## five-layer Aurivillius Sr2Bi4Ti5O18 in Aea2, gap: own, wavelength: 532, pitch: 239, height: 266
r2SCAN with the gap of HSE06, with independent particles results
n_film(532 nm): 2.40
extinction coefficient k of the film at 532 nm: 0.00